With HSE06, we obtain for benzonitrile (C2/c) a calculated direct band gap of 4.46 eV and a calculated band gap in the presence of spin-orbit coupling of 4.29 eV.

Calculations on Pt2MnGe (Cmcm) with r2SCAN yield a density of states at the Fermi level with spin-orbit coupling of 0.26 per eV per atom.

With r2SCAN+rVV10, we obtain for KScP4O12 (C2/c) a magnetization M of 0.00 μ_B/atom.

With LDA, we obtain for intermetallic WMo2Ru5 (Fmm2) a calculated band gap of 0.00 eV.

With r2SCAN, we obtain for the yttrium magnesium silicide YMgSi2 (I41/amd) a DOS at the Fermi level of 0.26 per eV per atom.

With DD-RSH-CAM, we obtain for a Te monovacancy (VTe) in ordered GeTe0.75Se0.25 (R3m) (remark: further charges may be stable) a transition level (0/-2) above Ev of 0.02 eV and a transition level (0/-2) below Ec of 0.33 eV.

Calculations on the rubidium silver vanadium bromide Rb2AgVBr6 (C2/m) with r2SCAN+U+rVV10 yield a hole band mass in a direction inclined at 5° to [100] of 2.4 m_0, a mh* along b of 7.1 m_0 and a hole effective mass at 5° from the normal to the ab plane of 19 m_0.

With r2SCAN+rVV10, we obtain for Sn27.8Zn8.3O63.9 glass (remark: a learned potential made the glass; this method failed its lab check; its conductivities tend to be low) an Allen-Feldman thermal conductivity at 100 K of 0.441 W/m-K, an Allen-Feldman thermal conductivity at 150 K of 0.588 W/m-K, an Allen-Feldman thermal conductivity at 200 K of 0.689 W/m-K, an Allen-Feldman thermal conductivity at 250 K of 0.760 W/m-K, an Allen-Feldman thermal conductivity at 400 K of 0.871 W/m-K and an Allen-Feldman thermal conductivity at 500 K of 0.905 W/m-K.

Calculations on Mo(PO4)2 (P-3m1) with r2SCAN+rVV10 yield a m*_DOS (electrons) of 0.97 m_0, a conduction band effective density of states Nc at 300 K of 2.4e+19 per cm³, a splitting between the lowest and second-lowest conduction bands of 0.30 eV, a mh* of 8.8 m_0, a hole DOS effective mass of 23 m_0 and a hole effective density of states (Nv) at 300 K of 2.7e+21 per cm³.

Calculations on Fr2Co3S4 (Ibam) with r2SCAN+rVV10 yield an E_hull of 0.0 meV per atom, a density ρ of 5.61 g/cm³ and a formation energy per atom including spin-orbit coupling of -0.826 eV/atom.

With r2SCAN+rVV10 with HSE06 band edges, we obtain for Fm-3m BaO(100) on F-43m AlP(100) a valence band offset (film relative to the substrate) of -1.59 eV and a conduction band offset (film relative to the substrate) of -0.627 eV.

With r2SCAN, we obtain for Pt2In3 (P-3m1) a shortest Pt–In distance of 2.72 Å.

With r2SCAN, we obtain for intermetallic Ba2RhPd3In4 (P-4m2) a L* of 82, a CIELAB a* of -1, a yellowness (b*) of 10 and a CIELAB chroma C* of 10.

With r2SCAN, we obtain for the scandium cobalt germanide Sc2CoGe2 (C2/m) (remark: metallic, and in good metals electrons carry most of the heat) a K/G of 1.62, a speed of sound (longitudinal) of 5.93 km s⁻¹, a sound velocity vT (shear mode) of 3.45 km s⁻¹, an average sound velocity of 3.83 km s⁻¹, a Debye temperature θD of 444 K and a minimum lattice thermal conductivity of 1.1 W/m-K.

With r2SCAN, we obtain for the thorium cobalt arsenide ThCo2As2 (P4/nmm) a Th-6d N(EF) per eV per Th atom of 0.22, a Th-5f N(EF) per eV per Th atom of 0.17, a Co-3d N(EF) per eV per Co atom of 0.37, an As-4s N(EF) per eV per As atom of 0.017 and an As-4p N(EF) per eV per As atom of 0.16.

With r2SCAN with HSE06 band edges, we obtain for Si vacancy in Mg3Si6P8 (P4332) (in the growth that favours it most) (remark: further charges may be stable) a formation energy (EF = Eg/2) of 1.75 eV.

With r2SCAN, we obtain for intermetallic TaNb3Mo (Cm) a Ta-5d N(EF) per eV per Ta atom of 0.99, a Nb-4d N(EF) per eV per Nb atom of 0.98 and a Mo-4d N(EF) per eV per Mo atom of 0.64.

Calculations on the calcium dysprosium copper telluride CaDyCuTe3 (P21/m) with r2SCAN+rVV10 yield a me* of 0.38 m_0.

With r2SCAN+SOC, we obtain for holes in mercury beryllium selenide Hg3BeSe4 (I-42m) (remark: The undoped crystal's own electrons and holes change the coefficient by 10 μV/K or more up to 10¹⁹ per cm³ at 600 K and up to 10¹⁹ at 900 K, and the second set's often at heavier doping and lower temperature too. Those values, of which some even have their sign reversed, hang on the gap, and on giving electrons and holes the same relaxation time. r2SCAN usually makes a gap too narrow. HSE06 gives these bands a gap of 0.71 eV) a (PF/τ)_max (300 K, abs(S) ≥ 100 μV/K) of 6.6 ×10¹⁰ W/(m K² s).

Calculations on C14H15NO4 (P-1) with r2SCAN+rVV10 yield an E_form of -0.31 eV/atom.

Calculations on the yttrium zirconium oxide Y2ZrO5 (Cmcm) (ion: Cu, by: interstitial, directions: 1) with r2SCAN (on a learned potential's structures, which DFT didn't relax again where its forces were small, with any size correction from that potential's own relaxations) yield a diffusion barrier of interstitial copper along the most favourable path of 1.458 eV.

Calculations on ordered Ba0.5Sr0.5C2 (P-1) with optB88-vdW (remark: doubtful) yield a hole conductivity effective mass (directional harmonic mean) of 4.082 m_0.

Calculations on In4AlPAs4 (Imm2) with HSE06 yield a lowest ω_opt(Γ) (< 0 if imaginary) of 48.37 cm^-1.

Calculations on the manganese americium selenide MnAmSe3 (Cmcm) with r2SCAN yield an average Bader volume of Mn of 11.3 Å3, an average Bader volume of Am of 20.4 Å3 and an average Bader volume of Se of 26.7 Å3.

With r2SCAN, we obtain for intermetallic LaMg2Pd4Al (R-3m) an absorption cross section per unit volume of a small sphere in water from 400 to 700 nm of 28 μm²/μm³ and an absorption cross section per unit volume of a small sphere in water from 700 to 1350 nm of 3.7 μm²/μm³.

Calculations on the chromium vanadium sulfide CrVS3 (P21/m) with r2SCAN yield a 1D u_rms(Cr) at 0 K of 0.041 Å, a 1D u_rms(V) at 0 K of 0.044 Å and a 1D u_rms(S) at 0 K of 0.048 Å.

With r2SCAN+rVV10, we obtain for amorphous Ta62Nb24La14 oxide (remark: a learned potential made the glass) an average BEC of La of 4.52 e, an average BEC of Nb of 5.91 e, an average BEC of O of -2.47 e and an average BEC of Ta of 6.13 e.

Calculations on Fe3Cd (Pm-3n) with PBEsol+DMFT yield a maximum dynamically screened moment of a d shell in the paramagnetic state of 2.030 μB and a highest instantaneous on-site magnetic moment of the d electrons of 2.455 μB.

Calculations on the strontium magnesium palladium silicide Sr2MgPd4Si3 (P-4m2) with r2SCAN yield a bulk elastic modulus of 95 GPa.

With r2SCAN shifted to the HSE06 gap, we obtain for SrGe2O3S2 (P21/c) a RI at 589 nm (along b) of 1.94, a refractive index n for 589 nm light polarised at 7° to the c axis of 1.94 and a refractive index n for 589 nm light polarised nearly normal to the b–c plane of 2.12.

With r2SCAN, we obtain for PrPS4 (I41/acd) (at T = 300 K) a lattice component of thermal conductivity (κl) of 2.2 W/m-K, a phonon thermal conductivity of the isotopically pure crystal of 2.2 W/m-K, a phonon thermal conductivity for a grain size of 100 nm of 1.3 W/m-K, a lattice thermal diffusivity (D_lat) of 1.5 mm²/s, a volumetric heat capacity at constant volume of 1.45 MJ/(m³ K) and an anharmonic phonon linewidth as a percentage of phonon frequency (weighted by heat capacity) of 2.3.

With OFR2, we obtain for intermetallic VTa (Cmmm) a DOS within ~0.2 eV of EF of 1.682 states/eV per atom, a mean Fermi velocity ⟨vF⟩ of 3.936 10⁵ m/s, a direction-averaged ωp of 7.640 eV and a direction-averaged ρλ of 4.051 10⁻¹⁶ Ω m².